| Crystal | Symmetry | Method | Density [g/cm³] | Energy above competing phases [meV/atom] | Cohesive energy [eV/atom] | States at Fermi level [per eV per atom] |
|---|---|---|---|---|---|---|
| tetragonal Mn₄Pt₅ | I4/mmm | PBE | 15.00 | 8 | 5.25 | 0.38 |